Calculated properties

compound  symmetry  method  conventional cell volume [Å³]  number of formula units Z
Os2N  P6_3/mmc  r2SCAN+rVV10  67.37  2